compound & symmetry & system & method & remark & result \\
\hline
AgTaW2Mo4 & P4/mmm & - & DFT-LDA & doubtful: it includes the strain energy of another functional's geometry & formation enthalpy 0.21 eV atom⁻¹ \\
lanthanum gallium nitride (LaGaN2) & P3_121 & uniaxially strained by -1.2% along [0001] & DD-r2SCANH & - & calculated band gap 4.06 eV \\
Ca2Zn4AlGa3 & C222 & - & r²SCAN & - & cell volume per atom 18.8 Å^3/atom \\
silver aluminum telluride (AgAlTe2) & Amm2 & - & LDA (VWN) & - & N(E) within ~0.4 eV of EF 0.189 states/eV per atom \\
YTi(PO4)2 & C2 & - & r2SCAN+U & - & principal EFG component Vzz at the Y site -8.60 ×10²¹ V/m²; EFG asymmetry (Y) 0.49; principal EFG component Vzz at the Ti site -4.02 ×10²¹ V/m²; EFG asymmetry (Ti) 0.66; Ti quadrupolar coupling constant CQ (absolute value) 24.0 MHz; Ti NQR frequency ν_NQR (highest line) 4.91 MHz \\
BaTe2F10 & C2/c & V(F) center, 8f site, fractional coordinates 0.17, 0.1, 0.46 & r2SCAN+rVV10 with HSE06 band edges & further charges may be stable & (+/−) charge transition level above the VBM 3.88 eV; (+/−) charge transition level below the CBM 2.68 eV \\
rubidium mercury technetium bromide (RbHg2TcBr8) & P-1 & - & r2SCAN+rVV10 & - & principal EFG component Vzz at the Rb site -3.53 ×10²¹ V/m²; EFG asymmetry (Rb) 0.58; Rb quadrupolar coupling constant CQ (absolute value) 11.4 MHz; Rb NQR frequency ν_NQR (highest line) 6.01 MHz; principal EFG component Vzz at the Tc site 16.6 ×10²¹ V/m²; EFG asymmetry (Tc) 0.17 \\
calcium bismuth oxide (CaBi2O4) & Fdd2 & - & BEEF-vdW & - & electron effective mass m* 0.49 mₑ \\